DFT results

| Formula | Space group | Functional | Result |
|---|---|---|---|
| Hf5PdSb3 | P63/mcm | r2SCAN | resistivity–mean free path product along the worst axis 39.4 ×10⁻¹⁶ Ω m² |
| MgNiAl | Pnma | r2SCAN | resistivity–mean free path product along the worst axis 13.0 ×10⁻¹⁶ Ω m² |
| AgAuSe2 | P21/c | r2SCAN | resistivity–mean free path product along the worst axis 122 ×10⁻¹⁶ Ω m² |
| Ti4CN | P21/c | r2SCAN | resistivity–mean free path product along the worst axis 16.7 ×10⁻¹⁶ Ω m² |
| TaFeSi | P-62m | r2SCAN | resistivity–mean free path product along the worst axis 51.1 ×10⁻¹⁶ Ω m² |
| CaLa4Mg5 | P4/mmm | r2SCAN | resistivity–mean free path product along the worst axis 33.6 ×10⁻¹⁶ Ω m²; transport spin polarisation 0.0 % |
| orthorhombic La3MoC3 | Cmcm | r2SCAN | resistivity–mean free path product along the worst axis 105 ×10⁻¹⁶ Ω m² |
| trigonal HfTiSbP | P-3m1 | r2SCAN | resistivity–mean free path product along the worst axis 51.2 ×10⁻¹⁶ Ω m² |
| Mn2FePd8 | C2/m | r2SCAN | resistivity–mean free path product along the worst axis 25.8 ×10⁻¹⁶ Ω m² |
| monoclinic WCo2Ni6 | C2/m | r2SCAN | resistivity–mean free path product along the worst axis 13.8 ×10⁻¹⁶ Ω m²; transport spin polarisation -4 % |
| tetragonal VMo2Al | P42/mmc | r2SCAN | resistivity–mean free path product along the worst axis 24.2 ×10⁻¹⁶ Ω m² |
| monoclinic TaNb4Au | P2/m | r2SCAN | resistivity–mean free path product along the worst axis 11.8 ×10⁻¹⁶ Ω m² |
| monoclinic Sc3PSe2 | C2/m | r2SCAN | resistivity–mean free path product along the worst axis 24.1 ×10⁻¹⁶ Ω m² |
| orthorhombic TaRhPt | Imm2 | r2SCAN | resistivity–mean free path product along the worst axis 15.5 ×10⁻¹⁶ Ω m² |
| Ti4Mo2In3C3 | C2/c | r2SCAN | resistivity–mean free path product along the worst axis 47.4 ×10⁻¹⁶ Ω m² |
| orthorhombic La3Ni4As4 | Immm | r2SCAN | resistivity–mean free path product along the worst axis 92.0 ×10⁻¹⁶ Ω m² |
| hexagonal SrYPt2As2 | P63/mmc | r2SCAN | resistivity–mean free path product along the worst axis 70.6 ×10⁻¹⁶ Ω m² |
| Ta4WGeB2 | I4/mcm | r2SCAN | resistivity–mean free path product along the worst axis 24.6 ×10⁻¹⁶ Ω m² |
| hexagonal Zr3NiAu2Zn3 | P-62m | r2SCAN | resistivity–mean free path product along the worst axis 41.7 ×10⁻¹⁶ Ω m² |
| InTi5Te8 | C2/m | r²SCAN+rVV10 | resistivity–mean free path product along the worst axis 313 ×10⁻¹⁶ Ω m²; transport spin polarisation -4 % |
| tetragonal Ba2Au3Zn4Al | P-4m2 | r2SCAN | resistivity–mean free path product along the worst axis 36.9 ×10⁻¹⁶ Ω m² |
| orthorhombic PtCu4Zn3 | Pmma | r2SCAN | resistivity–mean free path product along the worst axis 12.0 ×10⁻¹⁶ Ω m² |
| monoclinic Sr2RuGa2 | C2/m | r2SCAN | resistivity–mean free path product along the worst axis 63.4 ×10⁻¹⁶ Ω m² |
| hexagonal Ca3In5Br12 | P-62m | r²SCAN+rVV10 | resistivity–mean free path product along the worst axis 271 ×10⁻¹⁶ Ω m² |
| tetragonal SrAg4Al4 | I4/m | r2SCAN | resistivity–mean free path product along the worst axis 42.9 ×10⁻¹⁶ Ω m² |
| hexagonal CrMoS4 | P-6m2 | r²SCAN+rVV10 | resistivity–mean free path product along the worst axis 855 ×10⁻¹⁶ Ω m² |
| orthorhombic Sc6Ni2Pd | Immm | r2SCAN | resistivity–mean free path product along the worst axis 39.7 ×10⁻¹⁶ Ω m² |
| hexagonal Zr5Sb3S | P63/mcm | r2SCAN | resistivity–mean free path product along the worst axis 32.3 ×10⁻¹⁶ Ω m² |
| monoclinic Ag2AuZn8 | C2/m | r2SCAN | resistivity–mean free path product along the worst axis 16.7 ×10⁻¹⁶ Ω m² |
| orthorhombic La2CuN | Cmcm | r2SCAN | resistivity–mean free path product along the worst axis 32.1 ×10⁻¹⁶ Ω m² |
| Sc2AgAl3 | Fmmm | r2SCAN | resistivity–mean free path product along the worst axis 16.0 ×10⁻¹⁶ Ω m²; transport spin polarisation -4 % |
| NiVTe4 | C2/m | r²SCAN+rVV10 | resistivity–mean free path product along the worst axis 54.1 ×10⁻¹⁶ Ω m² |